Computed values

## WTi (Cmmm, #65)
PBEsol results
lowest optical phonon at the zone centre (negative if imaginary): 153.4 cm⁻¹
mean linear thermal expansion coefficient at 300 K: 6.678 10⁻⁶/K
mean Grüneisen parameter at 300 K: 1.625
heat capacity at constant pressure at 300 K: 49.14 J/(mol K)
entropy at 298.15 K: 65.90 J/(mol K)

## Mg3GaN (Pm-3m)
PET-OMAD-S (machine-learned potential) results
lowest optical phonon at the zone centre (negative if imaginary): 148.3 cm⁻¹
mean linear thermal expansion coefficient at 300 K: 14.99 10⁻⁶/K
mean Grüneisen parameter at 300 K: 1.407
heat capacity at constant pressure at 300 K: 111.70 J/(mol K)
entropy at 298.15 K: 132.20 J/(mol K)

## ordered Ge0.75Sn0.25 (R3m, #160)
PET-OMAD-S (machine-learned potential) results
lowest optical phonon at the zone centre (negative if imaginary): 43.10 cm⁻¹
mean linear thermal expansion coefficient at 300 K: 6.544 10⁻⁶/K
thermal expansion coefficient across the c axis at 300 K: 4.956 10⁻⁶/K
thermal expansion coefficient along the c axis at 300 K: 9.720 10⁻⁶/K
mean Grüneisen parameter at 300 K: 0.702
heat capacity at constant pressure at 300 K: 23.64 J/(mol K)

## ZrMgO3 (R3c, #161)
PBEsol results
lowest optical phonon at the zone centre (negative if imaginary): 195.0 cm⁻¹
mean linear thermal expansion coefficient at 300 K: 7.739 10⁻⁶/K
mean Grüneisen parameter at 300 K: 1.305
heat capacity at constant pressure at 300 K: 96.45 J/(mol K)
entropy at 298.15 K: 84.30 J/(mol K)

## Cs2KAlCl6 (Fm-3m)
r2SCAN results
lowest optical phonon at the zone centre (negative if imaginary): 34.07 cm⁻¹
mean linear thermal expansion coefficient at 300 K: 31.64 10⁻⁶/K
mean Grüneisen parameter at 300 K: 1.609
heat capacity at constant pressure at 300 K: 246.7 J/(mol K)
entropy at 298.15 K: 414.9 J/(mol K)

## La4AsTe3 (Cmmm)
PBEsol results
lowest optical phonon at the zone centre (negative if imaginary): 54.94 cm⁻¹
mean linear thermal expansion coefficient at 300 K: 10.87 10⁻⁶/K
mean Grüneisen parameter at 300 K: 1.599
heat capacity at constant pressure at 300 K: 200.48 J/(mol K)
entropy at 298.15 K: 343.28 J/(mol K)

## PtZrBa2O6 (Fm-3m, #225)
PET-OMAD-S (machine-learned potential) results
lowest optical phonon at the zone centre (negative if imaginary): 113.5 cm⁻¹
mean linear thermal expansion coefficient at 300 K: 7.583 10⁻⁶/K
mean Grüneisen parameter at 300 K: 1.548
heat capacity at constant pressure at 300 K: 205.7 J/(mol K)
entropy at 298.15 K: 235.8 J/(mol K)

## AgPtY2 (Fm-3m, #225)
r2SCAN results
lowest optical phonon at the zone centre (negative if imaginary): 51.55 cm⁻¹
mean linear thermal expansion coefficient at 300 K: 13.59 10⁻⁶/K
mean Grüneisen parameter at 300 K: 2.128
heat capacity at constant pressure at 300 K: 101.84 J/(mol K)
entropy at 298.15 K: 189.68 J/(mol K)